Simulation summary

Ga₂Au₂HfLa in P6̄m2
functional: r²SCAN
ω_p: 3.34 eV
rms Fermi velocity ⟨v_F²⟩^(1/2): 4.58 ×10⁵ m/s
resistivity–mean free path product (ρλ): 24.8 ×10⁻¹⁶ Ω m²
smallest intraband plasma frequency: 2.24 eV
maximum plasma energy ħω_p: 3.77 eV
resistivity–mean free path product along the best axis: 22.1 ×10⁻¹⁶ Ω m²

AlGa₂In₂As₅ in I4̄m2, -1.6% (001) biaxial strain
functional: r²SCANh+SOC
mean atomic volume: 24.3 Å³/atom